{"compound": "orthorhombic ZnPI", "space_group": "Cmcm", "method": "r²SCAN+D3(BJ)", "density of states within about 0.2 eV of the Fermi level [states/eV per atom]": 0.171}
{"compound": "rhombohedral VRuCoSi3", "space_group": "R3m", "method": "LDA", "volume [Å³ per atom]": 14}
{"compound": "trigonal TlV(SO4)2", "space_group": "P-3", "method": "r²SCAN+U", "effective density of valence states at 300 K [per cm³]": 5.7e+20, "distance to the next valence band of its spin [eV]": 0.11, "distance to the valence top of the other spin [eV]": 1.25}
{"compound": "Cs2Na2OAt2", "space_group": "I4/mmm", "method": "HSE12s+SOC", "volume [Å³ per atom]": 38}
{"compound": "orthorhombic BaCo(PO4)F", "space_group": "P212121", "method": "r²SCAN+U", "electron density of states mass [m_e]": 35, "effective density of conduction states at 300 K [per cm³]": 5.2e+21, "distance to the next conduction band of its spin [eV]": 0.00, "hole density of states mass [m_e]": 21, "effective density of valence states at 300 K [per cm³]": 2.4e+21, "distance to the next valence band of its spin [eV]": 0.00}
{"compound": "monoclinic titanium sesquisulfide", "space_group": "P21/m", "method": "r²SCAN", "permittivity at 633 nm (ε1)": 5.8, "permittivity at 633 nm (ε2)": 6.6}
{"compound": "Ba3CeS7", "space_group": "Imm2", "method": "derived from AMSET without the carriers' screening of phonons (r²SCAN's bands fitted to HSE06's, with spin-orbit coupling), and from the phonons' Boltzmann equation (r²SCAN+rVV10)", "peak figure of merit with electrons at 300 K for the calculated lattice": 0.0087}
{"compound": "tetragonal HfZrCu", "space_group": "P4/mmm", "method": "r²SCAN", "states at the Fermi level per eV per atom of its element (Hf 5d)": 0.42, "states at the Fermi level per eV per atom of its element (Zr 4d)": 0.47, "states at the Fermi level per eV per atom of its element (Cu 3d)": 0.068}
{"compound": "La3AgAl3Si2", "space_group": "P-62m", "method": "r²SCAN", "reflectance (450 nm) [%]": 55, "reflectance (550 nm) [%]": 60, "reflectance (633 nm) [%]": 57, "reflectance (650 nm) [%]": 57}
{"compound": "orthorhombic iron monostannide", "space_group": "Pmma", "method": "r²SCAN", "mean Bader basin volume (Fe) [Å³]": 13.1, "mean Bader basin volume (Sn) [Å³]": 23.9}
{"compound": "orthorhombic Y3Tl5", "space_group": "Cmcm", "method": "r²SCAN", "colour CIELAB (L*)": 81, "colour CIELAB (a*)": 1, "colour CIELAB (b*)": 2, "colour CIELAB (C*)": 2}
{"compound": "Ba5Sb4(001)/Rb2CaH4(001) stack", "method": "r²SCAN+rVV10", "work of separation [J/m²]": 0.386, "shortest distance across [Å]": 2.72, "interface dipole [eV]": 0.329}
{"compound": "orthorhombic TbFe6Ge6", "space_group": "Cmcm", "method": "r²SCAN", "states at the Fermi level per eV per atom of its element (Tb 5d)": 0.44, "states at the Fermi level per eV per atom of its element (Fe 3d)": 0.47, "states at the Fermi level per eV per atom of its element (Ge 4s)": 0.033, "states at the Fermi level per eV per atom of its element (Ge 4p)": 0.15}
{"compound": "K3AuSeS", "space_group": "R3c", "method": "r²SCAN", "volume [Å³ per atom]": 33}
{"compound": "triclinic CoSb2O3Br2", "space_group": "P-1", "method": "r²SCAN+U+rVV10", "electrons per atom (filled shells, O 2p)": 5.1, "band centre from the valence band top (filled shells, O 2p) [eV]": -3.82, "electrons per atom (filled shells, Br 4p)": 5.5, "band centre from the valence band top (filled shells, Br 4p) [eV]": -1.86}
{"compound": "orthorhombic Ba3Au3P2", "space_group": "Cmcm", "method": "r²SCAN+rVV10", "plasma frequency [eV]": 1.62, "rms Fermi velocity [×10⁵ m/s]": 2.97, "resistivity times mean free path [×10⁻¹⁶ Ω m²]": 60.4, "lowest plasma frequency [eV]": 0.72, "highest plasma frequency [eV]": 2.58, "resistivity times mean free path along best axis [×10⁻¹⁶ Ω m²]": 25.7}
{"compound": "Cu2Mn3O8", "space_group": "C2/m", "system": "(110) surface, ending in O over O and Cu", "method": "r²SCAN+U", "tensile surface stress averaged over directions [N/m]": 1.1}
{"compound": "monoclinic Cu2ZnIn2Se5", "space_group": "Cm", "method": "AM05", "remark": "doubtful: it includes the strain energy of another functional's geometry", "formation energy [eV per atom]": -0.4}
{"compound": "mullite-type Bi2Al4O9", "system": "Si_Al, 4h site at (0.15, 0.66, 0.5)", "method": "r²SCAN with HSE06 band edges", "remark": "further charges may be stable", "emission width at 300 K (hole capture at charge 0) [eV]": 0.61}
{"compound": "tetragonal Ni2PtSi", "space_group": "I4/mcm", "method": "r²SCAN", "resistivity times mean free path along worst axis [×10⁻¹⁶ Ω m²]": 36.8}
{"compound": "orthorhombic AgRhSnS3", "space_group": "Cmcm", "method": "r²SCAN", "nearest neighbours (Rh–S) [Å]": 2.38, "nearest neighbours (Ag–S) [Å]": 2.48, "nearest neighbours (Sn–S) [Å]": 2.57}
{"compound": "hexagonal DyRh3B2(0001) slab", "space_group": "P6/mmm", "system": "outermost layer a half layer of DyB2, subsurface 3 Rh", "method": "r²SCAN", "work function [eV]": 3.2}
{"compound": "orthorhombic Sr3MgRh3(001) slab", "space_group": "Cmcm", "system": "outermost layer a half layer of SrRh, subsurface Sr", "method": "r²SCAN", "work function [eV]": 2.9}
{"compound": "Ir2AuZn4", "space_group": "Cmmm", "method": "r²SCAN", "unscreened plasma energy of free electrons [eV]": 5.13, "least unscreened plasma energy over polarisations [eV]": 3.25, "lowest plasmon [eV]": 13.37, "plasmonic quality −ε1/ε2 at 633 nm": 0.18, "sunlight absorbed by an opaque piece [%]": 42, "daylight through a 10 nm film [%]": 39}
{"compound": "YSi2N3", "space_group": "P6322", "method": "r²SCAN", "calculated least direct gap [eV]": 1.59}
{"compound": "hexagonal Co7Pd", "space_group": "P-6m2", "method": "r²SCAN", "permittivity at 633 nm (ε1)": -11, "permittivity at 633 nm (ε2)": 36}
{"compound": "cubic ZrNb3N4", "space_group": "Pm-3m", "method": "GGA-PBEsol", "density of states within about 0.2 eV of the Fermi level [states/eV per atom]": 0.466}
{"compound": "C16H13N3O4S2", "space_group": "P-1", "method": "r²SCAN+rVV10", "electron density of states mass [m_e]": 12, "effective density of conduction states at 300 K [per cm³]": 1.1e+21, "distance to the next conduction band [eV]": 0.00, "hole mass [m_e]": 5.9, "hole density of states mass [m_e]": 6.6, "effective density of valence states at 300 K [per cm³]": 4.2e+20}
{"compound": "trigonal RhIr2", "space_group": "P-3m1", "method": "r²SCAN", "absorption of a small sphere in water (400 to 700 nm) [μm²/μm³]": 6.7, "absorption of a small sphere in water (700 to 1350 nm) [μm²/μm³]": 1.7}
{"compound": "tetragonal Rb2NbSBr5", "space_group": "I4mm", "method": "r²SCAN+rVV10 shifted to the HSE06 gap", "calculated onset above band gap [eV]": 0.50, "onset of direct absorption at 10 per μm [eV]": 3.14, "direct absorption at 589 nm [per μm]": 0.00, "efficiency of an ideal solar cell 0.5 μm thick by direct absorption [%]": 8.6}
{"compound": "Ag2CdGeTe4", "space_group": "I-4", "system": "(101) surface", "method": "r²SCAN", "surface energy [J/m²]": 0.3}
{"compound": "monoclinic LiAc3V2O9", "space_group": "C2", "method": "r²SCAN+U", "net magnetic moment [μB per atom]": 0.0}